potassium hexafluoronickelate(IV) [Fm-3m] by HSE06 → calculated smallest direct gap 4.59 eV